Calculated properties

Crystal, Symmetry, Method, Energy above hull (E_hull) [meV/atom], E_coh [eV/atom], N(E_F) [per eV per atom], γ_band [mJ/(mol K²)], Mass density [g/cm^3]
RbAg2F6, P4/mmm, DFT (r2SCAN), 34, 3.00, 0.28, 6.03, 4.59